{"formula": "NiIn4", "sg": "Im-3m", "xc": "r2SCAN meta-GGA", "cohesive energy Ec [eV atom⁻¹]": 2.92, "DOS at the Fermi level [per eV per atom]": 0.54, "bare Sommerfeld coefficient [mJ/(mol K²)]": 6.35, "calculated density [g cm⁻³]": 7.53}
{"formula": "In5Sn2", "sg": "C2/m", "xc": "r2SCAN meta-GGA", "cohesive energy Ec [eV atom⁻¹]": 2.58, "DOS at the Fermi level [per eV per atom]": 0.40, "bare Sommerfeld coefficient [mJ/(mol K²)]": 6.65, "calculated density [g cm⁻³]": 7.15, "SOC-corrected formation energy [eV atom⁻¹]": 0.064}
{"formula": "tetragonal Hf2AuGa2", "sg": "P4/mbm", "xc": "r2SCAN meta-GGA", "cohesive energy Ec [eV atom⁻¹]": 4.95, "DOS at the Fermi level [per eV per atom]": 0.25, "bare Sommerfeld coefficient [mJ/(mol K²)]": 2.90, "calculated density [g cm⁻³]": 12.88, "SOC-corrected formation energy [eV atom⁻¹]": -0.597}
{"formula": "orthorhombic CaIn4Sn", "sg": "Cmcm", "xc": "r2SCAN meta-GGA", "cohesive energy Ec [eV atom⁻¹]": 2.73, "DOS at the Fermi level [per eV per atom]": 0.46, "bare Sommerfeld coefficient [mJ/(mol K²)]": 6.54, "calculated density [g cm⁻³]": 6.49, "SOC-corrected formation energy [eV atom⁻¹]": -0.241}
{"formula": "Hf2PdGa2", "sg": "P4/mbm", "xc": "r2SCAN meta-GGA", "cohesive energy Ec [eV atom⁻¹]": 5.19, "DOS at the Fermi level [per eV per atom]": 0.36, "bare Sommerfeld coefficient [mJ/(mol K²)]": 4.20, "calculated density [g cm⁻³]": 11.46, "SOC-corrected formation energy [eV atom⁻¹]": -0.691}
{"formula": "monoclinic ordered Na1.5Li0.5USe3", "sg": "C2/m", "xc": "r²SCAN+rVV10", "cohesive energy Ec [eV atom⁻¹]": 4.29, "DOS at the Fermi level [per eV per atom]": 0.19, "bare Sommerfeld coefficient [mJ/(mol K²)]": 2.64, "calculated density [g cm⁻³]": 5.67, "SOC-corrected formation energy [eV atom⁻¹]": -1.525}
{"formula": "orthorhombic Sc3HfZr4", "sg": "Pmm2", "xc": "r2SCAN meta-GGA", "cohesive energy Ec [eV atom⁻¹]": 5.10, "DOS at the Fermi level [per eV per atom]": 1.10, "bare Sommerfeld coefficient [mJ/(mol K²)]": 20.72, "calculated density [g cm⁻³]": 6.01, "SOC-corrected formation energy [eV atom⁻¹]": 0.047}
{"formula": "Ce5C6Br3", "sg": "C2/m", "xc": "r2SCAN meta-GGA", "cohesive energy Ec [eV atom⁻¹]": 5.95, "DOS at the Fermi level [per eV per atom]": 0.47, "bare Sommerfeld coefficient [mJ/(mol K²)]": 15.5, "calculated density [g cm⁻³]": 5.59}
{"formula": "Hf3MnIr2", "sg": "P4/mmm", "xc": "r2SCAN meta-GGA", "cohesive energy Ec [eV atom⁻¹]": 6.81, "DOS at the Fermi level [per eV per atom]": 0.40, "bare Sommerfeld coefficient [mJ/(mol K²)]": 5.64, "calculated density [g cm⁻³]": 16.07, "SOC-corrected formation energy [eV atom⁻¹]": -0.719}
{"formula": "tetragonal NiPt5As", "sg": "P4/mmm", "xc": "r2SCAN meta-GGA", "cohesive energy Ec [eV atom⁻¹]": 5.27, "DOS at the Fermi level [per eV per atom]": 0.57, "bare Sommerfeld coefficient [mJ/(mol K²)]": 9.31, "calculated density [g cm⁻³]": 16.95, "SOC-corrected formation energy [eV atom⁻¹]": -0.113}
{"formula": "orthorhombic TiCo3Zn2", "sg": "Cmmm", "xc": "r2SCAN meta-GGA", "cohesive energy Ec [eV atom⁻¹]": 3.79, "DOS at the Fermi level [per eV per atom]": 0.29, "bare Sommerfeld coefficient [mJ/(mol K²)]": 4.14, "calculated density [g cm⁻³]": 8.09}
{"formula": "V2PtGe", "sg": "P4/mmm", "xc": "r2SCAN meta-GGA", "cohesive energy Ec [eV atom⁻¹]": 5.23, "DOS at the Fermi level [per eV per atom]": 0.48, "bare Sommerfeld coefficient [mJ/(mol K²)]": 4.52, "calculated density [g cm⁻³]": 10.71, "SOC-corrected formation energy [eV atom⁻¹]": -0.494}
{"formula": "monoclinic In4Sn5", "sg": "C2/m", "xc": "r2SCAN meta-GGA", "cohesive energy Ec [eV atom⁻¹]": 2.82, "DOS at the Fermi level [per eV per atom]": 0.41, "bare Sommerfeld coefficient [mJ/(mol K²)]": 8.73, "calculated density [g cm⁻³]": 7.15, "SOC-corrected formation energy [eV atom⁻¹]": 0.061}
{"formula": "rhombohedral In12Ga7Sn", "sg": "R-3", "xc": "r2SCAN meta-GGA", "cohesive energy Ec [eV atom⁻¹]": 2.51, "DOS at the Fermi level [per eV per atom]": 0.43, "bare Sommerfeld coefficient [mJ/(mol K²)]": 20.4, "calculated density [g cm⁻³]": 6.85, "SOC-corrected formation energy [eV atom⁻¹]": 0.087}
{"formula": "triclinic In3GaSn3", "sg": "P-1", "xc": "r2SCAN meta-GGA", "cohesive energy Ec [eV atom⁻¹]": 2.76, "DOS at the Fermi level [per eV per atom]": 0.47, "bare Sommerfeld coefficient [mJ/(mol K²)]": 7.77, "calculated density [g cm⁻³]": 7.05, "SOC-corrected formation energy [eV atom⁻¹]": 0.075}
{"formula": "monoclinic RbAm2SbS8", "sg": "Cm", "xc": "r²SCAN+rVV10", "cohesive energy Ec [eV atom⁻¹]": 3.89, "DOS at the Fermi level [per eV per atom]": 0.31, "bare Sommerfeld coefficient [mJ/(mol K²)]": 8.6, "calculated density [g cm⁻³]": 5.16, "SOC-corrected formation energy [eV atom⁻¹]": -1.130}
{"formula": "orthorhombic In8GaBi2", "sg": "Immm", "xc": "r2SCAN meta-GGA", "cohesive energy Ec [eV atom⁻¹]": 2.39, "DOS at the Fermi level [per eV per atom]": 0.42, "bare Sommerfeld coefficient [mJ/(mol K²)]": 11.0, "calculated density [g cm⁻³]": 7.68, "SOC-corrected formation energy [eV atom⁻¹]": 0.035}
{"formula": "rhombohedral V6Zn7", "sg": "R-3m", "xc": "r2SCAN meta-GGA", "cohesive energy Ec [eV atom⁻¹]": 3.03, "DOS at the Fermi level [per eV per atom]": 0.52, "bare Sommerfeld coefficient [mJ/(mol K²)]": 16.0, "calculated density [g cm⁻³]": 7.09}
{"formula": "tetragonal V3Cu2", "sg": "I4/mmm", "xc": "r2SCAN meta-GGA", "cohesive energy Ec [eV atom⁻¹]": 4.36, "DOS at the Fermi level [per eV per atom]": 0.62, "bare Sommerfeld coefficient [mJ/(mol K²)]": 7.35, "calculated density [g cm⁻³]": 7.28}
{"formula": "tetragonal ordered CaIn4.5Ga0.5", "sg": "P4/mmm", "xc": "r2SCAN meta-GGA", "cohesive energy Ec [eV atom⁻¹]": 2.63, "DOS at the Fermi level [per eV per atom]": 0.43, "bare Sommerfeld coefficient [mJ/(mol K²)]": 6.06, "calculated density [g cm⁻³]": 6.46}
{"formula": "orthorhombic SnBi3Sb4", "sg": "Amm2", "xc": "r²SCAN+rVV10", "cohesive energy Ec [eV atom⁻¹]": 2.78, "DOS at the Fermi level [per eV per atom]": 0.42, "bare Sommerfeld coefficient [mJ/(mol K²)]": 7.84, "calculated density [g cm⁻³]": 8.00, "SOC-corrected formation energy [eV atom⁻¹]": 0.036}
{"formula": "tetragonal La2MgPt3Zn4", "sg": "P-4m2", "xc": "r2SCAN meta-GGA", "cohesive energy Ec [eV atom⁻¹]": 4.03, "DOS at the Fermi level [per eV per atom]": 0.51, "bare Sommerfeld coefficient [mJ/(mol K²)]": 11.9, "calculated density [g cm⁻³]": 9.68, "SOC-corrected formation energy [eV atom⁻¹]": -0.759}
{"formula": "orthorhombic In7Sn5", "sg": "Pmm2", "xc": "r2SCAN meta-GGA", "cohesive energy Ec [eV atom⁻¹]": 2.66, "DOS at the Fermi level [per eV per atom]": 0.47, "bare Sommerfeld coefficient [mJ/(mol K²)]": 13.3, "calculated density [g cm⁻³]": 7.19, "SOC-corrected formation energy [eV atom⁻¹]": 0.100}
{"formula": "hexagonal YbNi3Ga2", "sg": "P6/mmm", "xc": "r2SCAN meta-GGA", "cohesive energy Ec [eV atom⁻¹]": 4.12, "DOS at the Fermi level [per eV per atom]": 0.90, "bare Sommerfeld coefficient [mJ/(mol K²)]": 12.66, "calculated density [g cm⁻³]": 9.26, "SOC-corrected formation energy [eV atom⁻¹]": -0.523}
{"formula": "tetragonal In2Al", "sg": "I4/mcm", "xc": "r2SCAN meta-GGA", "cohesive energy Ec [eV atom⁻¹]": 2.71, "DOS at the Fermi level [per eV per atom]": 0.41, "bare Sommerfeld coefficient [mJ/(mol K²)]": 2.91, "calculated density [g cm⁻³]": 6.08}
{"formula": "tetragonal PtIn4Ga", "sg": "I4_1/amd", "xc": "r2SCAN meta-GGA", "cohesive energy Ec [eV atom⁻¹]": 3.34, "DOS at the Fermi level [per eV per atom]": 0.34, "bare Sommerfeld coefficient [mJ/(mol K²)]": 4.80, "calculated density [g cm⁻³]": 8.70, "SOC-corrected formation energy [eV atom⁻¹]": -0.312}
{"formula": "LiUTiSe4", "sg": "Imma", "xc": "r2SCAN meta-GGA", "cohesive energy Ec [eV atom⁻¹]": 4.59, "DOS at the Fermi level [per eV per atom]": 0.43, "bare Sommerfeld coefficient [mJ/(mol K²)]": 7.00, "calculated density [g cm⁻³]": 5.73, "SOC-corrected formation energy [eV atom⁻¹]": -1.470}
{"formula": "rhombohedral Pa4NpO10", "sg": "R-3m", "xc": "r2SCAN meta-GGA", "cohesive energy Ec [eV atom⁻¹]": 7.73, "DOS at the Fermi level [per eV per atom]": 0.36, "bare Sommerfeld coefficient [mJ/(mol K²)]": 12.9, "calculated density [g cm⁻³]": 10.69}
{"formula": "orthorhombic In3Sn2", "sg": "Immm", "xc": "r2SCAN meta-GGA", "cohesive energy Ec [eV atom⁻¹]": 2.65, "DOS at the Fermi level [per eV per atom]": 0.47, "bare Sommerfeld coefficient [mJ/(mol K²)]": 5.55, "calculated density [g cm⁻³]": 7.19, "SOC-corrected formation energy [eV atom⁻¹]": 0.092}
{"formula": "monoclinic Na3Pb2NpSe6", "sg": "C2/m", "xc": "r²SCAN+rVV10", "cohesive energy Ec [eV atom⁻¹]": 3.72, "DOS at the Fermi level [per eV per atom]": 0.32, "bare Sommerfeld coefficient [mJ/(mol K²)]": 9.1, "calculated density [g cm⁻³]": 6.24, "SOC-corrected formation energy [eV atom⁻¹]": -1.117}
{"formula": "monoclinic BiSb", "sg": "P2/m", "xc": "r²SCAN+rVV10", "cohesive energy Ec [eV atom⁻¹]": 2.67, "DOS at the Fermi level [per eV per atom]": 0.08, "bare Sommerfeld coefficient [mJ/(mol K²)]": 0.36, "calculated density [g cm⁻³]": 8.21, "SOC-corrected formation energy [eV atom⁻¹]": 0.017, "experiment": "BiSb (R-3m): density = 8.392 g/cm³ (284.15 K, specific gravity of Bi-Sb alloy)"}
{"formula": "monoclinic Nb3Mn8In", "sg": "Cm", "xc": "r2SCAN meta-GGA", "cohesive energy Ec [eV atom⁻¹]": 4.00, "DOS at the Fermi level [per eV per atom]": 0.81, "bare Sommerfeld coefficient [mJ/(mol K²)]": 23.0, "calculated density [g cm⁻³]": 7.68}